Computed values

Ir₃Ta in P6₃/mmc, hexagonal | DFT-PBE | G 191 GPa | E-modulus 480 GPa